When MgAu12Zn6 (R-3) is calculated with DFT-r2SCAN, the resistivity–mean free path product along the worst axis is 13.2 ×10⁻¹⁶ Ω m².

When Sn2Ga2In7 (No. 12) is calculated with DFT-r2SCAN, the resistivity–mean free path product along the worst axis is 13.5 ×10⁻¹⁶ Ω m².

When Ga5MnU (No. 123) is calculated with DFT-r2SCAN, the resistivity–mean free path product along the worst axis is 23.0 ×10⁻¹⁶ Ω m².

When TaGa3 (Imm2) is calculated with DFT-r2SCAN, the resistivity–mean free path product along the worst axis is 14.3 ×10⁻¹⁶ Ω m².

When Nb5Te (No. 65) is calculated with DFT-r2SCAN, the resistivity–mean free path product along the worst axis is 16.7 ×10⁻¹⁶ Ω m².

We ran r2SCAN+rVV10 on AlCu2Ba2 (No. 166) and found that its resistivity–mean free path product along the worst axis is 43.1 ×10⁻¹⁶ Ω m² and its spin polarization P of the electric current is -6 %.

We ran DFT-r2SCAN on SnZnLa (No. 194) and found that its resistivity–mean free path product along the worst axis is 136 ×10⁻¹⁶ Ω m².

We ran DFT-r2SCAN on AlZnTi4O2 (No. 187) and found that its resistivity–mean free path product along the worst axis is 55.6 ×10⁻¹⁶ Ω m² and its spin polarization P of the electric current is 13 %.